{"formula": "monoclinic Tl₂Cu₂HfSe₄", "sg": "C2/m, No. 12", "xc": "r²SCAN+rVV10", "net moment [μB/formula unit]": 0.00}